ZrAt2 in P63/mmc, #194 / HSE06+D3 / magnetic moment per atom 0.00 μB/atom